Computed values

CsP7 (Pbcm) was studied in r2SCAN+rVV10, where its principal component of the electric field gradient at the cesium site equals -6.49 ×10²¹ V/m², its η$_{Q}$(Cs) equals 0.45, its size of the Cs NMR quadrupolar coupling C$_{Q}$ equals 0.539 MHz and its highest Cs NQR frequency equals 0.113 MHz.
Sn2Pt2S7Te (Cm) (+5.4% shear strain between [001] and [010]) was studied in r2SCAN meta-GGA, where its wavenumber of the lowest-lying optical phonon at the Brillouin zone centre (negative if imaginary) equals 70.82 1/cm.
Within r2SCAN meta-GGA, Au$_{5}$Zr (C2/m) is found to have a volume of 18.2 Å³/atom.
Within r2SCAN meta-GGA, Co$_{2}$Ti$_{3}$Zr$_{4}$ (C2/m) is found to have an E$_{form}$ of -0.08 eV atom⁻¹.
Se$_{4}$SnV (C2/m) was studied in r2SCAN+rVV10, where its largest local spin moment inside an integration sphere equals 1.42 μ_B.
C$_{13}$H$_{19}$BO$_{3}$ (P$\bar{1}$) was studied in HSE06 hybrid DFT, where its calculated energy band gap equals 5.01 eV.
Within r2SCAN meta-GGA, ordered V$_{3}$Ga$_{0.5}$Al$_{0.5}$ (Amm2) is found to have a Fermi-level DOS projected onto V 3d orbitals (per eV per V atom) of 0.56, a Fermi-level DOS projected onto Ga 4s orbitals (per eV per Ga atom) of 0.009, a Fermi-level DOS projected onto Ga 4p orbitals (per eV per Ga atom) of 0.094 and a Fermi-level DOS projected onto Al 3p orbitals (per eV per Al atom) of 0.10.
largely disordered PtTi in contact with a-HfO$_{2}$, with 2 interfacial O atoms per nm² was studied in r2SCAN with HSE06 band edges (remark: a learned potential made the glass; doubtful), where its Schottky barrier height for holes equals 3.881 eV.
Within PBEsol, with the gap widened to HSE06's, corundum-type In$_{2}$O$_{3}$ (R$\bar{3}$c) is found to have an optical dielectric constant ε$_{∞}$ with the gap opened to match HSE06 of 4.4 and a static dielectric constant ε$_{0}$ with a scissor correction to the HSE06 gap of 12.6.
PtTe (P4$_{2}$/mmc) was studied in r2SCAN+rVV10, where its average Bader volume per Pt atom equals 26.5 Å3 and its average Bader volume per Te atom equals 25.8 Å3.
Within r2SCAN meta-GGA, In4C4PH12ClF12 (Cm) is found to have a total magnetic moment per atom of 0.00 μB/atom.
Within PET-OMat-S (machine-learned potential), BaMg$_{2}$O$_{3}$ (Immm) (+1.6% biaxial strain in (100), no Poisson relaxation) is found to have a strain-induced change in total energy of 5.063 meV per atom and a direction-averaged in-plane stress σ$_{ip}$ (positive for tension) of 3.559 GPa.
Within DFT (PBEsol), AsNb$_{3}$Si$_{5}$ (C2) (keeping the Nb$_{3}$Ge$_{5}$As lattice) is found to have a wavenumber of the lowest-lying optical phonon at the Brillouin zone centre (negative if imaginary) of 131.6 1/cm.
Within r2SCAN+U, KNiO$_{4}$P (R$\bar{3}$) is found to have an effective mass of holes in the a–b plane of 3.0 m_e.
Within HSE06 hybrid DFT, HfS$_{4}$Ti (C2/m) is found to have an electronic dielectric constant of 8.93, an optical index n of 2.99, a birefringence magnitude of 0.974, an electronic zero-frequency reflectivity R(0) of 0.249 and an electronic polarizability α$_{e}$ of 21.7 Å³ per formula unit.
Within r2SCAN meta-GGA, Ir$_{3}$Mg$_{2}$Y$_{3}$Zn (Amm2) is found to have a distance between the nearest iridium and zinc atoms of 2.62 Å, a distance between the nearest magnesium and iridium atoms of 2.68 Å and a distance between the nearest yttrium and iridium atoms of 2.88 Å.